compound  space group  method  remark  result  experiment
MgSn(BO3)2  R-3  r2SCAN+rVV10  -  BTE-calculated LTC along the a axis at 300 K using r2SCAN 19.26 W m-1 K-1; lattice contribution to the thermal conductivity along b at 300 K (Boltzmann transport, r2SCAN meta-GGA) 19.26 W m-1 K-1; lattice thermal conductivity along [001] at 300 K obtained by solving the BTE with r2SCAN force constants 13.58 W m-1 K-1; cutoff MFP giving half of the total lattice thermal conductivity at 300 K by the BTE with the r2SCAN meta-GGA 64.8 nm; r2SCAN-BTE orientationally averaged lattice thermal conductivity at 300 K in the isotopically pure limit 18.21 W m-1 K-1; proportion of heat-carrying phonon scattering due to four-phonon interactions in an r2SCAN BTE calculation at 300 K 2.9 %  -
MgAl10O16  R3m  r²SCAN  -  BTE-calculated LTC along the a axis at 300 K using r2SCAN 26.04 W m-1 K-1; lattice contribution to the thermal conductivity along b at 300 K (Boltzmann transport, r2SCAN meta-GGA) 26.04 W m-1 K-1; lattice thermal conductivity along [001] at 300 K obtained by solving the BTE with r2SCAN force constants 25.18 W m-1 K-1; cutoff MFP giving half of the total lattice thermal conductivity at 300 K by the BTE with the r2SCAN meta-GGA 99.9 nm; r2SCAN-BTE orientationally averaged lattice thermal conductivity at 300 K in the isotopically pure limit 25.82 W m-1 K-1; proportion of heat-carrying phonon scattering due to four-phonon interactions in an r2SCAN BTE calculation at 300 K 2.2 %  -
triclinic Cu3Tb7Te12  P1  r²SCAN  -  BTE-calculated LTC along the a axis at 300 K using r2SCAN 1.58 W m-1 K-1; lattice contribution to the thermal conductivity along b at 300 K (Boltzmann transport, r2SCAN meta-GGA) 1.55 W m-1 K-1; lattice thermal conductivity along [001] at 300 K obtained by solving the BTE with r2SCAN force constants 0.86 W m-1 K-1; cutoff MFP giving half of the total lattice thermal conductivity at 300 K by the BTE with the r2SCAN meta-GGA 48.5 nm; r2SCAN-BTE orientationally averaged lattice thermal conductivity at 300 K in the isotopically pure limit 1.33 W m-1 K-1; proportion of heat-carrying phonon scattering due to four-phonon interactions in an r2SCAN BTE calculation at 300 K 6.6 %  -
monoclinic NbBa2N3  C2/c  r²SCAN  -  BTE-calculated LTC along the a axis at 300 K using r2SCAN 2.23 W m-1 K-1; lattice contribution to the thermal conductivity along b at 300 K (Boltzmann transport, r2SCAN meta-GGA) 1.66 W m-1 K-1; lattice thermal conductivity along [001] at 300 K obtained by solving the BTE with r2SCAN force constants 1.73 W m-1 K-1; cutoff MFP giving half of the total lattice thermal conductivity at 300 K by the BTE with the r2SCAN meta-GGA 22.7 nm; r2SCAN-BTE orientationally averaged lattice thermal conductivity at 300 K in the isotopically pure limit 1.88 W m-1 K-1; proportion of heat-carrying phonon scattering due to four-phonon interactions in an r2SCAN BTE calculation at 300 K 8.6 %  -
rhombohedral InBiSe3  R3m  r2SCAN+rVV10  -  BTE-calculated LTC along the a axis at 300 K using r2SCAN 1.22 W m-1 K-1; lattice contribution to the thermal conductivity along b at 300 K (Boltzmann transport, r2SCAN meta-GGA) 1.22 W m-1 K-1; lattice thermal conductivity along [001] at 300 K obtained by solving the BTE with r2SCAN force constants 0.47 W m-1 K-1; cutoff MFP giving half of the total lattice thermal conductivity at 300 K by the BTE with the r2SCAN meta-GGA 12.7 nm; r2SCAN-BTE orientationally averaged lattice thermal conductivity at 300 K in the isotopically pure limit 0.98 W m-1 K-1; proportion of heat-carrying phonon scattering due to four-phonon interactions in an r2SCAN BTE calculation at 300 K 11.3 %  -
trigonal CeLi2N2  P-3m1  r²SCAN  -  BTE-calculated LTC along the a axis at 300 K using r2SCAN 8.52 W m-1 K-1; lattice contribution to the thermal conductivity along b at 300 K (Boltzmann transport, r2SCAN meta-GGA) 8.52 W m-1 K-1; lattice thermal conductivity along [001] at 300 K obtained by solving the BTE with r2SCAN force constants 5.74 W m-1 K-1; cutoff MFP giving half of the total lattice thermal conductivity at 300 K by the BTE with the r2SCAN meta-GGA 31.6 nm; r2SCAN-BTE orientationally averaged lattice thermal conductivity at 300 K in the isotopically pure limit 7.62 W m-1 K-1; proportion of heat-carrying phonon scattering due to four-phonon interactions in an r2SCAN BTE calculation at 300 K 8.0 %  -
tetragonal Zr3Ba4O10  I4/mmm  r²SCAN  -  BTE-calculated LTC along the a axis at 300 K using r2SCAN 3.54 W m-1 K-1; lattice contribution to the thermal conductivity along b at 300 K (Boltzmann transport, r2SCAN meta-GGA) 3.54 W m-1 K-1; lattice thermal conductivity along [001] at 300 K obtained by solving the BTE with r2SCAN force constants 2.08 W m-1 K-1; cutoff MFP giving half of the total lattice thermal conductivity at 300 K by the BTE with the r2SCAN meta-GGA 3.0 nm; r2SCAN-BTE orientationally averaged lattice thermal conductivity at 300 K in the isotopically pure limit 3.06 W m-1 K-1; proportion of heat-carrying phonon scattering due to four-phonon interactions in an r2SCAN BTE calculation at 300 K 18.7 %  -
monoclinic Ca3Te2S  C2/c  r2SCAN+rVV10  -  BTE-calculated LTC along the a axis at 300 K using r2SCAN 2.26 W m-1 K-1; lattice contribution to the thermal conductivity along b at 300 K (Boltzmann transport, r2SCAN meta-GGA) 2.02 W m-1 K-1; lattice thermal conductivity along [001] at 300 K obtained by solving the BTE with r2SCAN force constants 2.41 W m-1 K-1; cutoff MFP giving half of the total lattice thermal conductivity at 300 K by the BTE with the r2SCAN meta-GGA 52.0 nm; r2SCAN-BTE orientationally averaged lattice thermal conductivity at 300 K in the isotopically pure limit 2.20 W m-1 K-1; proportion of heat-carrying phonon scattering due to four-phonon interactions in an r2SCAN BTE calculation at 300 K 18.7 %  -
monoclinic ordered ZnSnSb1.5As0.5  C2  r2SCAN+rVV10  -  BTE-calculated LTC along the a axis at 300 K using r2SCAN 11.05 W m-1 K-1; lattice contribution to the thermal conductivity along b at 300 K (Boltzmann transport, r2SCAN meta-GGA) 10.99 W m-1 K-1; lattice thermal conductivity along [001] at 300 K obtained by solving the BTE with r2SCAN force constants 10.90 W m-1 K-1; cutoff MFP giving half of the total lattice thermal conductivity at 300 K by the BTE with the r2SCAN meta-GGA 202.3 nm; r2SCAN-BTE orientationally averaged lattice thermal conductivity at 300 K in the isotopically pure limit 11.17 W m-1 K-1; proportion of heat-carrying phonon scattering due to four-phonon interactions in an r2SCAN BTE calculation at 300 K 11.9 %  -
trigonal LuLiTeS  P3m1  r2SCAN+rVV10  -  BTE-calculated LTC along the a axis at 300 K using r2SCAN 12.44 W m-1 K-1; lattice contribution to the thermal conductivity along b at 300 K (Boltzmann transport, r2SCAN meta-GGA) 12.44 W m-1 K-1; lattice thermal conductivity along [001] at 300 K obtained by solving the BTE with r2SCAN force constants 4.09 W m-1 K-1; cutoff MFP giving half of the total lattice thermal conductivity at 300 K by the BTE with the r2SCAN meta-GGA 65.2 nm; r2SCAN-BTE orientationally averaged lattice thermal conductivity at 300 K in the isotopically pure limit 9.82 W m-1 K-1; proportion of heat-carrying phonon scattering due to four-phonon interactions in an r2SCAN BTE calculation at 300 K 14.8 %  -
AlSi8As  Pmn21  r2SCAN+rVV10  -  BTE-calculated LTC along the a axis at 300 K using r2SCAN 66.90 W m-1 K-1; lattice contribution to the thermal conductivity along b at 300 K (Boltzmann transport, r2SCAN meta-GGA) 33.84 W m-1 K-1; lattice thermal conductivity along [001] at 300 K obtained by solving the BTE with r2SCAN force constants 45.88 W m-1 K-1; cutoff MFP giving half of the total lattice thermal conductivity at 300 K by the BTE with the r2SCAN meta-GGA 390.7 nm; r2SCAN-BTE orientationally averaged lattice thermal conductivity at 300 K in the isotopically pure limit 50.20 W m-1 K-1; proportion of heat-carrying phonon scattering due to four-phonon interactions in an r2SCAN BTE calculation at 300 K 6.1 %  -
CuPt-ordered Ga0.5Al0.5As  -  r²SCAN  -  BTE-calculated LTC along the a axis at 300 K using r2SCAN 46.22 W m-1 K-1; lattice contribution to the thermal conductivity along b at 300 K (Boltzmann transport, r2SCAN meta-GGA) 46.22 W m-1 K-1; lattice thermal conductivity along [001] at 300 K obtained by solving the BTE with r2SCAN force constants 39.27 W m-1 K-1; cutoff MFP giving half of the total lattice thermal conductivity at 300 K by the BTE with the r2SCAN meta-GGA 187.0 nm; r2SCAN-BTE orientationally averaged lattice thermal conductivity at 300 K in the isotopically pure limit 44.78 W m-1 K-1; proportion of heat-carrying phonon scattering due to four-phonon interactions in an r2SCAN BTE calculation at 300 K 10.1 %  Ga0.5Al0.5As (alloy, F-43m): thermal conductivity = 11 W/(m K) (alloy)
MgSi2P2Cl2  R-3m  r2SCAN+rVV10  -  BTE-calculated LTC along the a axis at 300 K using r2SCAN 41.66 W m-1 K-1; lattice contribution to the thermal conductivity along b at 300 K (Boltzmann transport, r2SCAN meta-GGA) 41.66 W m-1 K-1; lattice thermal conductivity along [001] at 300 K obtained by solving the BTE with r2SCAN force constants 1.17 W m-1 K-1; cutoff MFP giving half of the total lattice thermal conductivity at 300 K by the BTE with the r2SCAN meta-GGA 105.7 nm; r2SCAN-BTE orientationally averaged lattice thermal conductivity at 300 K in the isotopically pure limit 28.91 W m-1 K-1; proportion of heat-carrying phonon scattering due to four-phonon interactions in an r2SCAN BTE calculation at 300 K 9.0 %  -
CuAu2TaTe4  P-42c  r²SCAN  -  BTE-calculated LTC along the a axis at 300 K using r2SCAN 1.96 W m-1 K-1; lattice contribution to the thermal conductivity along b at 300 K (Boltzmann transport, r2SCAN meta-GGA) 1.96 W m-1 K-1; lattice thermal conductivity along [001] at 300 K obtained by solving the BTE with r2SCAN force constants 1.83 W m-1 K-1; cutoff MFP giving half of the total lattice thermal conductivity at 300 K by the BTE with the r2SCAN meta-GGA 132.4 nm; r2SCAN-BTE orientationally averaged lattice thermal conductivity at 300 K in the isotopically pure limit 1.92 W m-1 K-1; proportion of heat-carrying phonon scattering due to four-phonon interactions in an r2SCAN BTE calculation at 300 K 13.2 %  -
tetragonal ordered ZnSn0.5Si0.5As2  I-4  r²SCAN  -  BTE-calculated LTC along the a axis at 300 K using r2SCAN 15.11 W m-1 K-1; lattice contribution to the thermal conductivity along b at 300 K (Boltzmann transport, r2SCAN meta-GGA) 15.11 W m-1 K-1; lattice thermal conductivity along [001] at 300 K obtained by solving the BTE with r2SCAN force constants 14.60 W m-1 K-1; cutoff MFP giving half of the total lattice thermal conductivity at 300 K by the BTE with the r2SCAN meta-GGA 213.1 nm; r2SCAN-BTE orientationally averaged lattice thermal conductivity at 300 K in the isotopically pure limit 15.43 W m-1 K-1; proportion of heat-carrying phonon scattering due to four-phonon interactions in an r2SCAN BTE calculation at 300 K 9.0 %  -
orthorhombic Mg7SiN6  Ibam  r²SCAN  -  BTE-calculated LTC along the a axis at 300 K using r2SCAN 8.81 W m-1 K-1; lattice contribution to the thermal conductivity along b at 300 K (Boltzmann transport, r2SCAN meta-GGA) 8.91 W m-1 K-1; lattice thermal conductivity along [001] at 300 K obtained by solving the BTE with r2SCAN force constants 7.33 W m-1 K-1; cutoff MFP giving half of the total lattice thermal conductivity at 300 K by the BTE with the r2SCAN meta-GGA 52.2 nm; r2SCAN-BTE orientationally averaged lattice thermal conductivity at 300 K in the isotopically pure limit 8.45 W m-1 K-1; proportion of heat-carrying phonon scattering due to four-phonon interactions in an r2SCAN BTE calculation at 300 K 8.7 %  -
AgCu2SbS4  I-42m  r2SCAN+rVV10  without scattering by electrons  BTE-calculated LTC along the a axis at 300 K using r2SCAN 1.41 W m-1 K-1; lattice contribution to the thermal conductivity along b at 300 K (Boltzmann transport, r2SCAN meta-GGA) 1.41 W m-1 K-1; lattice thermal conductivity along [001] at 300 K obtained by solving the BTE with r2SCAN force constants 1.06 W m-1 K-1; r2SCAN-BTE orientationally averaged lattice thermal conductivity at 300 K in the isotopically pure limit 1.30 W m-1 K-1; largest principal value of the r2SCAN BTE lattice thermal conductivity tensor at 300 K 1.41 W m-1 K-1  -
rhombohedral ordered In0.5Ga0.5O  R-3m  r²SCAN  without scattering by electrons; metallic, and in good metals electrons carry most of the heat; the lattice part leaves out scattering by electrons, so may be too high  BTE-calculated LTC along the a axis at 300 K using r2SCAN 21.39 W m-1 K-1; lattice contribution to the thermal conductivity along b at 300 K (Boltzmann transport, r2SCAN meta-GGA) 21.39 W m-1 K-1; lattice thermal conductivity along [001] at 300 K obtained by solving the BTE with r2SCAN force constants 12.74 W m-1 K-1; r2SCAN-BTE orientationally averaged lattice thermal conductivity at 300 K in the isotopically pure limit 18.61 W m-1 K-1; largest principal value of the r2SCAN BTE lattice thermal conductivity tensor at 300 K 21.39 W m-1 K-1  -
orthorhombic GaLiGeO4  Imma  r²SCAN  -  BTE-calculated LTC along the a axis at 300 K using r2SCAN 21.22 W m-1 K-1; lattice contribution to the thermal conductivity along b at 300 K (Boltzmann transport, r2SCAN meta-GGA) 16.93 W m-1 K-1; lattice thermal conductivity along [001] at 300 K obtained by solving the BTE with r2SCAN force constants 17.96 W m-1 K-1; cutoff MFP giving half of the total lattice thermal conductivity at 300 K by the BTE with the r2SCAN meta-GGA 94.8 nm; r2SCAN-BTE orientationally averaged lattice thermal conductivity at 300 K in the isotopically pure limit 19.14 W m-1 K-1; proportion of heat-carrying phonon scattering due to four-phonon interactions in an r2SCAN BTE calculation at 300 K 2.7 %  -
spinel cadmium thioaluminate  -  r²SCAN  -  BTE-calculated LTC along the a axis at 300 K using r2SCAN 7.33 W m-1 K-1; lattice contribution to the thermal conductivity along b at 300 K (Boltzmann transport, r2SCAN meta-GGA) 7.33 W m-1 K-1; lattice thermal conductivity along [001] at 300 K obtained by solving the BTE with r2SCAN force constants 7.33 W m-1 K-1; cutoff MFP giving half of the total lattice thermal conductivity at 300 K by the BTE with the r2SCAN meta-GGA 75.7 nm; r2SCAN-BTE orientationally averaged lattice thermal conductivity at 300 K in the isotopically pure limit 7.41 W m-1 K-1; proportion of heat-carrying phonon scattering due to four-phonon interactions in an r2SCAN BTE calculation at 300 K 4.0 %  -